Calculated properties

rhombohedral NiPt2Ag (R3m) | DFT (r2SCAN) | formation energy: -0.1 eV/atom